crystal	symmetry	theory	field gradient Vzz (Tl) [×10²¹ V/m²]	field gradient's asymmetry (Tl)	field gradient Vzz (Ni) [×10²¹ V/m²]	field gradient's asymmetry (Ni)	quadrupole coupling size (Ni) [MHz]	highest NQR line (Ni) [MHz]
TlNiBr₃	Pnma	r2SCAN+U+rVV10	-5.85	0.24	-1.75	0.05	6.87	3.44